{"compound": "C₁₀H₁₆N₂O₂", "space_group": "P1̄, no. 2", "method": "r2SCAN+D3(BJ)", "volume of the conventional unit cell (Z = 1) [Å³]": 238.2}
{"compound": "Pb₄MgS₄Se", "space_group": "R3m, no. 160", "method": "HSE", "volume of the conventional unit cell (hexagonal axes) [Å³]": 757.6, "number of atoms in the cell": 30, "volume per atom [Å³]": 25.25}
{"compound": "PtCuSrGe₂", "space_group": "I4̄m2, no. 119", "method": "PET-OMAD-S (machine-learned potential)", "volume of the conventional unit cell (10 atoms) [Å³]": 188.1}
{"compound": "CaMgYWO6", "space_group": "Cm", "method": "vdW-DF-C09", "volume of the conventional unit cell (20 atoms) [Å³]": 249.6, "volume per atom [Å³]": 12.48}
{"compound": "VMoZn6", "space_group": "P4/mmm", "method": "PET-MAD-S 1.6 (machine-learned potential)", "volume of the conventional unit cell (Z = 1) [Å³]": 109.6}
{"compound": "WC-type NbN", "space_group": "P6̄m2, no. 187", "method": "GGA-PBE", "volume of the conventional unit cell [Å³]": 22.14, "number of atoms in the cell": 2}
{"compound": "H₃OYF₄", "space_group": "Cc, no. 9", "method": "GGA-PBE", "volume of the conventional unit cell [Å³]": 388.1, "number of atoms in the cell": 36}
{"compound": "Zr2PtRu3Si4", "space_group": "P-4m2", "method": "GGA-PBEsol", "volume of the conventional unit cell [Å³]": 154.6, "number of atoms in the cell": 10, "volume per atom [Å³]": 15.46}
{"compound": "BeMg₂TeF₄", "space_group": "I4̄2d, no. 122", "method": "GGA-PBE", "volume of the conventional unit cell [Å³]": 722.6, "number of formula units Z": 4}
{"compound": "Mo₂GeSi₃", "space_group": "P4mm, no. 99", "method": "r²SCAN", "volume of the conventional unit cell (6 atoms) [Å³]": 82.77}
{"compound": "NbTaN₂", "space_group": "Pmc2₁, no. 26", "method": "PET-OMAD-S (machine-learned potential)", "volume of the conventional unit cell (8 atoms) [Å³]": 101.4}
{"compound": "In₅P₄Sb", "space_group": "Cm, no. 8", "method": "HSEsol", "volume of the conventional unit cell [Å³]": 531.7, "number of atoms in the cell": 20}
{"compound": "PtCd2", "space_group": "Fm-3m", "method": "LDA", "volume of the conventional unit cell [Å³]": 245.5, "number of atoms in the cell": 12}
{"compound": "GaSc₂N₃", "space_group": "P3̄m1, no. 164", "method": "r²SCAN", "volume of the conventional unit cell [Å³]": 64.20, "number of formula units Z": 1}
{"compound": "TaW₆", "space_group": "P1̄, no. 2", "method": "PET-OMat-S (machine-learned potential)", "volume of the conventional unit cell (Z = 1) [Å³]": 114.8}
{"compound": "MnFe₂Ge", "space_group": "Fm3̄m, no. 225", "method": "GGA-PBE", "volume of the conventional unit cell (Z = 4) [Å³]": 185.1, "volume per atom [Å³]": 11.57}